Q: What does DFT-PBEsol give for V₂BiLuO₈ (space group I-4, tetragonal) (remark: doubtful)?
A: The hole mass (harmonic mean over directions) is 1.454 m_e.

Task: estimate the MGGAC result for TiSiO4 (space group Cmmm).
Answer: hole mass (harmonic mean over directions) 1.705 m_e

Q: What does DFT (LDA) give for CsPbCO₃H (space group P-6m2, hexagonal) (P = 1.5 GPa)?
A: The hole mass (harmonic mean over directions) is 0.084 m_e.

Q: What does DFT (r2SCAN) give for ordered Ta₀.₇₅Nb₀.₂₅NO (space group Cm, monoclinic) (remark: doubtful)?
A: The hole mass (harmonic mean over directions) is 1.189 m_e.

Q: What does BEEF-vdW give for CaCs₂ClI₃ (space group Immm, orthorhombic) (remark: doubtful)?
A: The hole mass (harmonic mean over directions) is 1.744 m_e.

Task: estimate the DFT-PBEsol result for ordered Ti₀.₅Zr₀.₅O₂ (space group C2/m, monoclinic) (-3% [001] uniaxial strain) (remark: doubtful).
Answer: hole mass (harmonic mean over directions) 3.135 m_e

Q: What does DFT-PBEsol give for ZnSnF6 (space group P312) (remark: doubtful: two programs disagree under PBEsol)?
A: The hole mass (harmonic mean over directions) is 2.401 m_e.

Task: estimate the DFT-PBEsol result for TlMgAsCl₆ (space group P312, trigonal).
Answer: hole mass (harmonic mean over directions) 1.512 m_e, shear modulus (Hill average) 8.06 GPa, Young's modulus (Hill average) 21.39 GPa, elastic constant C11 40.62 GPa and elastic constant C12 20.69 GPa

Q: What does rVV10 give for HgPbSe₂ (space group R3m, rhombohedral)?
A: The hole mass (harmonic mean over directions) is 0.807 m_e.

Q: What does mBJ give for BTeF (space group Amm2)?
A: The hole mass (harmonic mean over directions) is 0.793 m_e.

Task: estimate the DFT (LDA) result for C₂H₆Br₅SeTa (space group Cmc2₁, orthorhombic).
Answer: hole mass (harmonic mean over directions) 2.516 m_e

Task: estimate the DFT-PBEsol result for LuScV2O8 (space group I-4m2).
Answer: hole mass (harmonic mean over directions) 5.250 m_e, shear modulus (Hill average) 53.19 GPa, Young's modulus (Hill average) 142.9 GPa, elastic constant C11 264.9 GPa and elastic constant C12 69.06 GPa